Computed values

- CrLi3N3 (#9): a learned potential, on a structure that the potential relaxed and DFT didn't MLIP-relaxed volume (no DFT relaxation) 10.57 Å³ per atom, formation energy from a machine-learning potential on its own relaxed structure without DFT relaxation -0.492 eV per atom, MLIP energy above competing phases (MLIP-relaxed structure, no DFT relaxation) 125 meV/atom
- Al2ZnLi2S5 (#4): r²SCANh theoretical E_gap 4.7 eV
- KSbF6 (#148): r²SCAN+rVV10 magnetic moment 0.0 Bohr magnetons per atom
- LuBSe3 (#167): HSE06@PBE theoretical smallest direct gap 2.863 eV